First-principles data

compound  symmetry  method  remark  net magnetic moment [μB/formula unit]
Fe4Pt3Mn  C2/m  HSE06 hybrid DFT  another spin order may be lower  17.69
Na₆Ti₂VF₁₈  P3̄m1  PBE+U  another spin order may be lower  1.00